Calculated properties

Within B3LYP, α-zirconium is found to have a Debye temperature of 322 K. When it is measured, the Debye temperature is 291 K (α (hcp)).

Ba2AgSi [R3m] was studied in r²SCAN+rVV10 (remark: metallic, and in good metals electrons carry most of the heat), where its Debye temperature equals 128 K and its minimum lattice thermal conductivity equals 0.24 W/(m K).